* Au$_4$MnTi in P4/mmm: r²SCAN mean interband ε2 from 800 to 2500 nm 28
* NiHoGe$_2$ in Cmcm: r²SCAN mean interband ε2 from 800 to 2500 nm 28
* BaNi3Sb2 in C2/m: r²SCAN mean interband ε2 from 800 to 2500 nm 27
* Hf2Ni3Zn in P4mm: r²SCAN mean interband ε2 from 800 to 2500 nm 17